Calculations on CrTmO$_4$ [I4$_1$/amd] with N12-SX (remark: doubtful: the run may have ended in a false, metastable or unconverged electronic or spin state) yield a net moment per formula unit of 3.0 μB.
With PBE0, we obtain for wurtzite manganese monoselenide (remark: not the ground state) a net moment per formula unit of 5.0 μB.
Calculations on calcium selenate [P2/c] with r2SCAN meta-GGA yield a net moment per formula unit of 0.00 μB.
Calculations on MoV$_5$Ge$_2$ [P-4m2] with r2SCAN meta-GGA yield a net moment per formula unit of 0.00 μB.
With mBJ, we obtain for MnSrBaO$_4$ [I4mm] a net moment per formula unit of 0.00 μB.
Calculations on La5Np2S12 [C2/m] with r2SCAN+rVV10 yield a net moment per formula unit of 5.00 μB.
Calculations on SnCo$_6$Eu$_{12}$ [Im-3] with PBE+U (remark: another spin order may be lower) yield a net moment per formula unit of 82.04 μB.
Calculations on KEu(SO4)2·H2O [P21/c] with r2SCAN meta-GGA yield a net moment per formula unit of 6.0 μB.
Calculations on Ni$_2$CoFe [P4/mmm] with AM05 yield a net moment per formula unit of 5.55 μB.
Calculations on Cu$_2$Hf [I4/mmm] with r2SCAN meta-GGA yield a net moment per formula unit of 0.00 μB.
With r2SCAN meta-GGA, we obtain for AuV$_3$C$_2$ [P-3m1] a net moment per formula unit of 0.00 μB.
With DFT (PBEsol), we obtain for NpS2 [P4/nmm] (remark: another spin order may be lower) a net moment per formula unit of 3.51 μB.
With r2SCAN+U, we obtain for Mg2MnGeO6 [R3] a net moment per formula unit of 3.0 μB.
Calculations on W$_3$S$_{14}$ [Cm] with r2SCAN+rVV10 yield a net moment per formula unit of 0.00 μB.
Calculations on Zr5Co2Pd [I4/mcm] with r2SCAN meta-GGA yield a net moment per formula unit of 0.00 μB.
Calculations on VAgTl$_2$Br$_6$ [P-1] with r2SCAN+U+rVV10 yield a net moment per formula unit of 0.00 μB.